{"compound": "zirconium tungsten carbide Zr3W3C5", "space_group": "Cm", "method": "rev-vdW-DF2", "density of states within about 0.4 eV of the Fermi level [states/eV per atom]": 0.373}
{"compound": "Ti2Rh", "space_group": "I4/mmm", "system": "W substituting for Rh, 1 in 9", "method": "PBEsol", "density of states within about 0.4 eV of the Fermi level [states/eV per atom]": 0.840}
{"compound": "Sr2Zn6Sn3 intermetallic", "space_group": "P31m", "system": "neutral Sr-on-Sn antisite, 33-atom cell", "method": "HSE06", "density of states within about 0.4 eV of the Fermi level [states/eV per atom]": 0.209}
{"compound": "VMnGa intermetallic", "space_group": "I4mm", "system": "neutral missing Ga atom, 27-atom cell", "method": "mBEEF", "density of states within about 0.4 eV of the Fermi level [states/eV per atom]": 0.714}
{"compound": "MAX-phase V2CGe", "method": "HSE06", "density of states within about 0.4 eV of the Fermi level [states/eV per atom]": 0.421}
{"compound": "Ta2Co8NiGa", "space_group": "P3m1", "method": "TM", "density of states within about 0.4 eV of the Fermi level [states/eV per atom]": 1.213, "spin polarisation near the Fermi level [%]": -29.04, "largest spin moment on one atom [μB]": 1.568}
{"compound": "ScMnRuSi2", "space_group": "I-4m2", "method": "HISS", "density of states within about 0.4 eV of the Fermi level [states/eV per atom]": 0.276, "spin polarisation near the Fermi level [%]": 0.25, "largest spin moment on one atom [μB]": 3.734}
{"compound": "Hf4Bi2SbP", "space_group": "P-3m1", "system": "As substituting for Sb, 1 in 4", "method": "r²SCAN", "density of states within about 0.4 eV of the Fermi level [states/eV per atom]": 0.305}
{"compound": "VZr5C2N4", "space_group": "P-6m2", "method": "HSE06", "density of states within about 0.4 eV of the Fermi level [states/eV per atom]": 0.208}
{"compound": "yttrium dicarbide", "space_group": "C2/m", "system": "neutral missing C atom (next to 1 C), 24-atom cell", "method": "r²SCAN", "density of states within about 0.4 eV of the Fermi level [states/eV per atom]": 0.165}
{"compound": "Pt4Pd5Ge4", "space_group": "P-1", "method": "HISS", "density of states within about 0.4 eV of the Fermi level [states/eV per atom]": 0.234}
{"compound": "TiPdAu", "space_group": "Cmmm", "system": "1 + 1 superlattice", "method": "PBEsol", "density of states within about 0.4 eV of the Fermi level [states/eV per atom]": 0.539}
{"compound": "Hf2RuZn intermetallic", "space_group": "P4/mmm", "method": "optB88-vdW", "density of states within about 0.4 eV of the Fermi level [states/eV per atom]": 0.526}
{"compound": "scandium hafnium tantalum phosphide Sc3HfTa2P6", "space_group": "C2/m", "system": "on the lattice of Sc3HfZr2P6", "method": "HSE06", "density of states within about 0.4 eV of the Fermi level [states/eV per atom]": 0.304}
{"compound": "HfNbPd intermetallic", "space_group": "P4/nmm", "method": "WC", "density of states within about 0.4 eV of the Fermi level [states/eV per atom]": 0.772}
{"compound": "Ti6VRh5", "space_group": "C2/m", "method": "HSE12s", "density of states within about 0.4 eV of the Fermi level [states/eV per atom]": 0.547}
{"compound": "BaSrMg4Ag6 intermetallic", "space_group": "P6/mmm", "method": "PBEsol", "density of states within about 0.4 eV of the Fermi level [states/eV per atom]": 0.472, "highest zone-centre vibration of the computed cell [cm⁻¹]": 266.3, "energy of mixing from SrMg2Ag3 and BaMg2Ag3 in the P6/mmm structure [meV/atom]": -1.722}
{"compound": "Y5NbZn6", "space_group": "Immm", "method": "r²SCAN", "density of states within about 0.4 eV of the Fermi level [states/eV per atom]": 0.734}
{"compound": "RhPtGe2", "space_group": "Pmn21", "method": "HSE12s", "density of states within about 0.4 eV of the Fermi level [states/eV per atom]": 0.150}
{"compound": "MgHfNi4", "space_group": "F-43m", "system": "neutral Mg vacancy, 24-atom cell", "method": "LDA", "density of states within about 0.4 eV of the Fermi level [states/eV per atom]": 0.781}
{"compound": "Nb2NiPt intermetallic", "space_group": "P2/m", "system": "2 + 2 superlattice", "method": "r²SCAN", "density of states within about 0.4 eV of the Fermi level [states/eV per atom]": 0.890}
{"compound": "RuZn4 intermetallic", "space_group": "I4/m", "system": "Cd at the Zn position, 1 in 20", "method": "PBEsol", "density of states within about 0.4 eV of the Fermi level [states/eV per atom]": 0.394}
{"compound": "ZrTiN2", "space_group": "C2", "system": "-4.5% biaxial strain in the (010) plane, other dimensions held", "method": "HSE06", "density of states within about 0.4 eV of the Fermi level [states/eV per atom]": 0.287}
{"compound": "zirconium silver selenide Zr2AgSe4", "space_group": "I41/amd", "system": "Au at the Ag position, 1 in 4", "method": "PBEsol", "density of states within about 0.4 eV of the Fermi level [states/eV per atom]": 0.430}
{"compound": "lutetium platinum silicide LuPtSi", "space_group": "Fdd2", "method": "BEEF-vdW", "density of states within about 0.4 eV of the Fermi level [states/eV per atom]": 0.556}
{"compound": "zirconium titanium vanadium silicide ZrTi3V2Si6", "space_group": "Pm", "system": "neutral missing Ti atom (next to 8 Si, 2 Ti and 2 V), 24-atom cell", "method": "r²SCAN", "density of states within about 0.4 eV of the Fermi level [states/eV per atom]": 0.621}
{"compound": "Au3SnBi2 intermetallic", "space_group": "Fmmm", "method": "LDA", "density of states within about 0.4 eV of the Fermi level [states/eV per atom]": 0.436}
{"compound": "PtPd2Cu9 intermetallic", "space_group": "P4/mmm", "system": "-1% uniaxial strain along [100]", "method": "PBEsol", "density of states within about 0.4 eV of the Fermi level [states/eV per atom]": 0.431, "energy relative to the unstrained cell [meV/atom]": 0.366, "uniaxial stress, positive in tension [GPa]": -0.922}
{"compound": "lanthanum copper gold germanide LaCuAuGe2", "space_group": "I-4m2", "method": "LDA", "density of states within about 0.4 eV of the Fermi level [states/eV per atom]": 0.280}
{"compound": "calcium copper zinc antimonide Ca3Cu2Zn2Sb4", "space_group": "P-3m1", "system": "neutral missing Cu atom, 44-atom cell", "method": "r2SCAN+D3(BJ)", "density of states within about 0.4 eV of the Fermi level [states/eV per atom]": 0.101}
{"compound": "Ca2Zn2In", "space_group": "P4/mbm", "system": "Mg substituting for In, 1 in 6", "method": "PBEsol", "density of states within about 0.4 eV of the Fermi level [states/eV per atom]": 0.604}
{"compound": "BaZnIn4 intermetallic", "space_group": "P21/m", "method": "HSE06", "density of states within about 0.4 eV of the Fermi level [states/eV per atom]": 0.361}